Calculated properties

When CrSeI (space group P21/m) is calculated with rVV10 (remark: another spin order may be lower), the net moment is 3.0 μB/formula unit. We ran HSEsol on VO2 (space group Cmcm) (remark: other calculations of this phase find no net moment) and found that its total spin moment is 1.00 μB per formula unit. We ran r²SCAN+rVV10 on Rb<sub>2</sub>CdSnTe<sub>4</sub> (space group I-42m) and found that its total spin moment per formula unit is 0.00 μB. We ran DFT (r2SCAN) on LiTlCd<sub>2</sub>O<sub>4</sub> (space group Cm) and found that its total spin moment per formula unit is 0.00 μB.